Q: What does SCAN+rVV10 give for Ag2CdSnTe4 [I-42m, tetragonal]?
A: The volume of the conventional unit cell (16 atoms) is 527.1 Å³.

Q: What does r2SCANh give for LiIn(CN2)2 [Pbcn, orthorhombic]?
A: The unit cell volume (Z = 4) is 377.3 Å³.

Q: What does r2SCAN meta-GGA give for PdPtCu6 [P4/mmm, tetragonal]?
A: The unit-cell volume is 99.52 Å³ and the number of formula units Z is 1.

Task: estimate the DFT (PBE) result for K2CrF6 [Fm-3m, cubic].
Answer: unit cell volume 594.7 Å³ and number of atoms in the cell 36

Q: What does DFT (PBE) give for NiSiAs [F-43m]?
A: The cell volume is 187.3 Å³ and the number of formula units Z is 4.

Task: estimate the r2SCAN meta-GGA result for Sc5Ag4Tl [P4/mmm, tetragonal].
Answer: cell volume V (10 atoms) 206.0 Å³

Q: What does optPBE-vdW give for MoCo3NiSi7 [Pmm2, orthorhombic]?
A: The conventional cell volume (Z = 1) is 162.5 Å³.

Q: What does HSE06 hybrid DFT give for zinc-blende TiC [F-43m]?
A: The unit cell volume is 103.7 Å³ and the number of atoms in the cell is 8.

Q: What does DFT (PBEsol) give for Ba2AuAl7 [P-4m2, tetragonal]?
A: The conventional cell volume (Z = 1) is 225.5 Å³.

Q: What does vdW-DF-cx give for La4P2Br3 [P-3m1, trigonal]?
A: The cell volume (Z = 1) is 265.1 Å³.

Task: estimate the r2SCAN+D3(BJ) result for KGaBiH [P3m1, trigonal].
Answer: unit cell volume 100.6 Å³ and number of formula units Z 1

Task: estimate the HSE03 result for SrNi2SiGe [Fmm2, orthorhombic].
Answer: volume of the unit cell 345.6 Å³ and number of atoms in the cell 20

Q: What does DFT (PBEsol) give for CuAl3 [R-3m, rhombohedral]?
A: The unit cell volume (hexagonal axes) is 177.9 Å³ and the number of atoms in the cell is 12.

Q: What does RPBE give for NiAs-type MoN?
A: The cell volume V is 40.86 Å³, the number of atoms in the cell is 4 and the volume per atom is 10.21 Å³.

Task: estimate the DFT-LDA result for Ir2Pt2Zn [R-3m].
Answer: unit cell volume (hexagonal axes) 419.1 Å³, number of formula units Z 6 and volume per atom 13.97 Å³

Task: estimate the r2SCAN+U result for K2NiOsO6 [Fm-3m].
Answer: conventional cell volume 483.6 Å³ and number of formula units Z 4

Task: estimate the DFT (PBEsol) result for Pb5C2Ge2Sn [R3m, rhombohedral].
Answer: volume of the unit cell (hexagonal axes, Z = 3) 744.6 Å³

Q: What does DFT (PBEsol) give for CoIn2SiO6 [R3, rhombohedral]?
A: The volume of the unit cell (hexagonal axes, 30 atoms) is 314.5 Å³ and the volume per atom is 10.48 Å³.

Task: estimate the r2SCAN meta-GGA result for TiWCo5RuAl4 [Pmmm, orthorhombic].
Answer: volume of the unit cell 150.3 Å³, number of atoms in the cell 12 and volume per atom 12.52 Å³

Q: What does PET-OMat-S+D3(BJ) (machine-learned potential) give for matlockite-type BaFI [P4/nmm]?
A: The unit cell volume (6 atoms) is 173.6 Å³.

Task: estimate the r2SCAN meta-GGA result for PbPt3O6 [Cmmm, orthorhombic].
Answer: volume of the conventional unit cell 250.2 Å³ and number of atoms in the cell 20

Task: estimate the vdW-DF-cx result for SrTa2O6 [Pnma].
Answer: cell volume V 472.0 Å³ and number of atoms in the cell 36

Q: What does PW91 give for Ag2Se [Fm-3m]?
A: The volume of the unit cell (12 atoms) is 271.3 Å³ and the volume per atom is 22.61 Å³.

Task: estimate the DFT (PBE) result for ScTaAl2 [Pmn21, orthorhombic].
Answer: unit cell volume (8 atoms) 150.0 Å³